Calculated properties

compound & symmetry & case & method & result \\
\hline
Pt4Cu3Sb & I4/mmm, No. 139 & - & r2SCAN & shear modulus G 59.2 GPa; Young's modulus 162 GPa; Poisson's ratio 0.37; mass per unit volume 15.6 g/cm³; bulk modulus −V(∂P/∂V) 203 GPa; universal elastic anisotropy index 0.62 \\
ZnAlBO4 & I-4, No. 82 & biaxially strained by +0.8% in the (001) plane & r2SCAN+D4 & lowest ω_opt(Γ) (< 0 if imaginary) 184.3 1/cm; average high-frequency dielectric constant 2.976; directionally averaged long-wavelength refractive index 1.725; ne − no -0.009 \\